Within r2SCAN, Hf2 Mg2 Sc3 [Cmmm, orthorhombic] is found to have a σ$_{abs}$/V for a small spherical nanoparticle in water at λ = 400–700 nm of 16 μm²/μm³ and a σ$_{abs}$/V for a small spherical nanoparticle in water at λ = 700–1350 nm of 5.1 μm²/μm³.
Ba3 C3 N3 Rh1 [P6$_{3}$/m, hexagonal] was studied in r²SCAN+SOC (remark: The undoped crystal's own electrons and holes change the coefficient by 10 μV/K or more up to 10¹⁹ per cm³ at 600 K and up to 10²⁰ at 900 K, and the second set's often at heavier doping and lower temperature too. Those values, of which some even have their sign reversed, hang on the gap, and on giving electrons and holes the same relaxation time. r2SCAN usually makes a gap too narrow. HSE06 gives these bands a gap of 0.97 eV), where its undoped thermopower at room temperature with ∇T along a equals -646 μV/K, its undoped thermopower at 600 K with ∇T along a equals -388 μV/K, its undoped thermopower at 900 K with ∇T along a equals -301 μV/K, its intrinsic Seebeck coefficient along the c axis at room temperature equals 380 μV/K, its intrinsic Seebeck coefficient along the c axis at 600 K equals 256 μV/K and its intrinsic Seebeck coefficient along the c axis at 900 K equals 193 μV/K.
Within LDA, Ge2 La1 Os2 [I4/mmm, tetragonal] is found to have an average volume per atom of 18.0 Å3/atom.
Within r2SCAN, B3 Co10 Ge1 [Fm$\bar{3}$m, cubic] is found to have a ρ of 8.36 g/cm³, an energy above the convex hull of competing phases of 61 meV/atom, a cohesive energy E$_{c}$ of 5.06 eV atom⁻¹ and an electronic DOS g(E$_{F}$) of 1.08 per eV per atom.
Within r²SCAN+U, Y3MoO6 [R-3] (remark: without LO-TO splitting) is found to have a highest optical phonon frequency at Γ of 634 cm^-1.
Ca3 O5 Pb1 [P$\bar{4}$3m, cubic] was studied in BEEF-vdW, where its formation energy equals -2.15 eV atom⁻¹.
C$_{3}$H$_{7}$NO [P$\bar{1}$, triclinic] was studied in r²SCAN+rVV10, where its electron effective mass along a direction 5° from [1$\bar{1}$0] equals 2.1 m_0, its electron effective mass along a direction 18° from [01$\bar{1}$] equals 3.7 m_0 and its electron effective mass along a direction 24° from [110] equals 6.1 m_0.
α-Na$_{2}$CuP$_{2}$O$_{7}$ was studied in r2SCAN, where its electron mass parallel to the a-axis equals 3.1 m_0.
Within LDA, Hg1 Se1 Si1 [P3m1, trigonal] (at 1 GPa) is found to have an average DOS within approximately ±0.2 eV of the Fermi level of 0.282 states/eV per atom and a Fermi-surface average of v$_{F}$ of 7.286 10⁵ m/s.
B-ditantalum pentoxide (-1.5% (001) biaxial strain) was studied in PBEsol, where its strain energy equals 4.686 meV/atom and its mean in-plane stress σ$_{∥}$ (positive = tensile) equals -4.229 GPa.
Ag1 O6 Ru1 Te1 [P$\bar{3}$1c, trigonal] was studied in r²SCAN+SOC, where its Ag orbital moment for magnetization along [120] equals 0.009 μ_B and its O orbital moment for magnetization along [120] equals 0.001 μ_B.
C3 Hf1 Nb2 [P$\bar{3}$m1, trigonal] was studied in PBEsol (remark: without LO-TO splitting), where its highest optical phonon frequency at Γ equals 634 cm^-1.
Within EAM (force field), MoNi2 [P6/mmm] is found to have a min. optical phonon freq. at Γ (imag. as negative) of -28.12 cm^-1.
Ca2ScSbO6 [C2/m] was studied in r2SCAN, where its average Bader charge of Ca equals 1.61 e, its average Bader charge of Sc equals 2.11 e, its average Bader charge of Sb equals 3.08 e and its average Bader charge of O equals -1.40 e.
Cd1 F7 Mo1 Tl1 [Cmcm, orthorhombic] was studied in r²SCAN+U shifted to the HSE06 gap, where its long-wavelength refractive index equals 1.69, its electronic dielectric constant equals 2.86, its refractive index n (λ = 589 nm) equals 1.72, its birefringence in the long-wavelength limit equals 0.037, its birefringence at 589 nm equals 0.040 and its V-number equals 38.
Within r²SCAN+U, Co1 Nd2 O14 S2 Te2 [P$\bar{1}$, triclinic] (temperature: 300 K) is found to have an upper cut-off frequency enclosing 50% of the integrated spectral thermal conductivity κ(ω) of 43 cm^-1.